{"formula": "TiW3", "sg": "Immm", "xc": "r2SCAN", "remark": "without LO-TO splitting", "highest optical phonon frequency at Γ [cm⁻¹]": 303}
{"formula": "Ni₂PtSc₃", "sg": "P4/mmm", "xc": "HSE06", "density of electronic states g(E) within roughly 0.2 eV on either side of the Fermi level [states/eV per atom]": 0.482, "VRH shear modulus G [GPa]": 52.73, "VRH Young's modulus [GPa]": 138.4, "elastic constant C11 [GPa]": 193.2, "elastic constant C12 [GPa]": 78.14, "elastic constant C13 [GPa]": 89.66}
{"formula": "FeCo3Sn8", "sg": "P422", "xc": "PBEsol+DMFT", "largest persistent d-electron local moment in the paramagnet [μB]": 0.682, "largest instantaneous d-shell moment m_inst [μB]": 1.845, "quasiparticle mass enhancement factor m*/mb": 1.472}
{"formula": "CaInPd", "sg": "P31m", "case": "substitutional Pt on the Pd site (next to 3 Ca and 6 In), on 1 of 9 sublattice sites", "xc": "PBEsol", "ΔE_sub [eV]": -0.32}
{"formula": "CuGa₂Ni₃", "sg": "P4/mmm", "xc": "r2SCAN", "mean Ni Bader volume [Å^3]": 11.7, "mean Cu Bader volume [Å^3]": 11.2, "mean Ga Bader volume [Å^3]": 11.5}
{"formula": "Sc₂Se₃", "sg": "C2/m", "xc": "r2SCAN", "root-mean-square displacement of Sc along one axis at 298 K [Å]": 0.093, "root-mean-square displacement of Se along one axis at 298 K [Å]": 0.088}
{"formula": "Ga₂GeY₂", "sg": "C2/m", "xc": "r2SCAN", "4d-projected local density of states at the Fermi level per eV per yttrium atom": 0.69, "4s-projected local density of states at the Fermi level per eV per gallium atom": 0.020, "4p-projected local density of states at the Fermi level per eV per gallium atom": 0.25, "4s-projected local density of states at the Fermi level per eV per germanium atom": 0.030, "4p-projected local density of states at the Fermi level per eV per germanium atom": 0.13}
{"formula": "AsF₅ORb₂", "sg": "I4mm", "xc": "r2SCAN shifted to the HSE06 gap", "direct absorption onset at α = 1 μm⁻¹ [eV]": 5.58, "calculated blueshift of the absorption onset from the bandgap [eV]": 0.08, "direct absorption onset at α = 10 μm⁻¹ [eV]": 8.20, "direct optical absorption coefficient α at λ = 589 nm [per μm]": 0.00, "photovoltaic efficiency limit of a 0.5 μm film from direct optical transitions [%]": 0.0}
{"formula": "monoclinic ZrO2", "sg": "P21/c", "case": "Al on Zr's site next to Y on Zr's site", "xc": "HSE06", "remark": "the host may rearrange around Al_Zr–Y_Zr(0)", "metastable (0/-) CTL above the VBM [eV]": 1.82, "metastable (0/-) CTL below the CBM [eV]": 3.39}
{"formula": "Ir₂LaO₂P₂Y", "sg": "P4mm", "xc": "r2SCAN", "intraband plasma frequency [eV]": 3.42, "root mean square (RMS) electron velocity on the Fermi surface [×10⁵ m/s]": 5.54, "figure of merit ρ0λ [×10⁻¹⁶ Ω m²]": 23.5, "lowest free-carrier plasma energy [eV]": 0.57, "plasma frequency along the direction where it is highest [eV]": 4.17, "ρλ along the most favorable axis [×10⁻¹⁶ Ω m²]": 15.9}
{"formula": "In₅Ti₂", "sg": "P4/mbm", "xc": "r2SCAN", "number of electrons in occupied 3d states per Ti atom": 2.9, "normalized first moment of the occupied Ti 3d projected density of states about EF [eV]": -1.60, "number of electrons in occupied 5s states per In atom": 1.1, "normalized first moment of the occupied In 5s projected density of states about EF [eV]": -5.96, "number of electrons in occupied 5p states per In atom": 2.2, "normalized first moment of the occupied In 5p projected density of states about EF [eV]": -3.32}
{"formula": "Br₂Cu₂O₄Yb₃", "sg": "I4/mmm", "xc": "r2SCAN+rVV10", "mean Yb Bader volume [Å^3]": 14.2, "mean Cu Bader volume [Å^3]": 10.2, "mean O Bader volume [Å^3]": 11.1, "mean Br Bader volume [Å^3]": 31.9}